Compound; Symmetry; Functional; Result
Y2GaSi2; C2/m; r2SCAN-L; "unit cell volume 202.9 Å³; number of formula units Z 2"
ordered Ta0.25Nb0.75P; #6; DFT-PBE; conventional cell volume (8 atoms) 137.8 Å³
As4AuHf2; #115; PET-MAD-S 1.6 (machine-learned potential); "unit cell volume 135.7 Å³; number of formula units Z 1"
Ni; Fm-3m; DFT-r2SCAN; "unit-cell volume (4 atoms) 42.03 Å³; volume per atom 10.51 Å³"